DFT results

Q: What does r²SCAN+U give for K2CoPdF6 (P4/mmm)?
A: The volume of the conventional unit cell (Z = 1) is 144.9 Å³.

Task: estimate the DFT-r2SCAN result for ScAsS (P3m1).
Answer: cell volume V 318.2 Å³ and number of atoms in the cell 15

Q: What does DFT-r2SCAN give for TiBeC (P-6m2)?
A: The cell volume V is 25.86 Å³ and the number of formula units Z is 1.

Task: estimate the DFT-r2SCAN result for Ba2RuO5 (I4mm).
Answer: volume of the conventional unit cell 278.9 Å³, number of atoms in the cell 16 and volume per atom 17.43 Å³

Q: What does MACE-MPA-0+D3(BJ) (machine-learned potential) give for Ca6Se3S2 (C2/m)?
A: The unit-cell volume is 571.9 Å³ and the number of formula units Z is 2.

Q: What does r²SCAN+U give for MgVO3 (P-1)?
A: The unit-cell volume (10 atoms) is 100.0 Å³.

Q: What does DFT-PBE give for Pb3HfTi2O9 (P4mm) (remark: doubtful: it relaxed to a cell whose proportions differ from the given one's by over 8%)?
A: The unit cell volume (Z = 1) is 210.2 Å³ and the volume per atom is 14.01 Å³.

Task: estimate the DFT-r2SCAN result for YFe4B (P6/mmm).
Answer: unit cell volume 157.4 Å³, number of atoms in the cell 12 and volume per atom 13.12 Å³

Task: estimate the PET-OMat-S (machine-learned potential) result for SrPdNiBiSb (P4/nmm).
Answer: volume of the conventional unit cell 232.8 Å³ and number of formula units Z 2

Task: estimate the DFT-PBE result for MgCuW2O8 (P2).
Answer: unit cell volume (Z = 1) 135.2 Å³

Q: What does DFT-r2SCAN give for Zr2CN (R-3m)?
A: The unit-cell volume (hexagonal axes, Z = 3) is 150.8 Å³.

Task: estimate the r²SCAN+rVV10 result for BiCdO2F (P21/m).
Answer: volume of the unit cell (Z = 2) 158.5 Å³ and volume per atom 15.85 Å³